First-principles data

Fr2PoBr4Cl2 (I4/mmm); r²SCAN+rVV10; mean electron mass: 0.53 m_e
TlScSnS3 (Cmcm, No. 63); r²SCAN+rVV10; mean electron mass: 0.73 m_e
CI2Se4 (Pna2_1, No. 33), at 4 GPa; r²SCAN+rVV10; mean electron mass: 0.37 m_e
MnS2 (R-3m, No. 166); r²SCAN+rVV10; mean electron mass: 1.00 m_e
CdHgZn4Se2Te4 (C222), 1 + 1 superlattice; HSE06; mean electron mass: 0.07 m_e
Hf(HPO3)2 (P-3m1, No. 164); r²SCAN+rVV10; mean electron mass: 0.88 m_e
Hf3PtS8 (P2/m), sheet, 2 layers; TASK; mean electron mass: 0.65 m_e
KNaCdS2 (P2/c); LMBJ; mean electron mass: 0.59 m_e
NaLiHgTe2 (C2/m, No. 12); r²SCAN+rVV10; mean electron mass: 0.24 m_e
KNaSbH (P3m1, No. 156); PBEsol; mean electron mass: 0.24 m_e
KCoTiS3 (P2_1/m, No. 11); r2SCAN; mean electron mass: 1.10 m_e
LiFeBr2I2 (C2, No. 5), +1.5% biaxial strain in (001), no Poisson relaxation; PBEsol; mean electron mass: 5.34 m_e
Li2EuGeSe4 (I-42m, No. 121); r2SCAN; mean electron mass: 0.49 m_e
TiSi3C4 (P3m1, No. 156); GFN1-xTB (tight binding); mean electron mass: 1.77 m_e
cubic spinel ZnGa2O4, +1.5% (001) biaxial strain; PBEsol; mean electron mass: 0.23 m_e
Cs2RbHg2Br7 (I4/mmm, No. 139); r²SCAN+rVV10; mean electron mass: 0.34 m_e
K2NaTa3O9 (P-3m1, No. 164); PBEsol; mean electron mass: 0.39 m_e
RbNiBr3 (P6_3/mmc, No. 194); r²SCAN+U+rVV10; mean electron mass: 6.20 m_e
K4MgU3O12 (Im-3m, No. 229); r2SCAN; mean electron mass: 45.00 m_e
Ga2AlP3 (Cm, No. 8), +1% (010) biaxial strain; PBEsol; mean electron mass: 0.28 m_e
ordered Zn2Sn0.5Si0.5O4 (P3m1, No. 156); r2SCAN; mean electron mass: 0.29 m_e
Ra2LaBiO6 (R-3, No. 148); r2SCAN; mean electron mass: 0.51 m_e
Ac2SeTeBr2 (P-3m1, No. 164); r2SCAN; mean electron mass: 0.34 m_e
PbHfSiO5 (C2/c), on the lattice of CaHfSiO5; HSE06 (remark: doubtful); mean electron mass: 1.17 m_e